Simulation summary

With r2SCAN, we obtain for TbH3 (P-3c1) a states at the Fermi level of 0.004 per eV per atom.

With r2SCAN, we obtain for Fe3Pd4Cu (P4/mmm) a states at the Fermi level of 0.59 per eV per atom.

Calculations on Ca3AgSi3 (C2/m) with r2SCAN yield a states at the Fermi level of 0.21 per eV per atom.

Calculations on Sc4Ni2AlGe4 (C2/m) with r2SCAN yield a states at the Fermi level of 0.33 per eV per atom.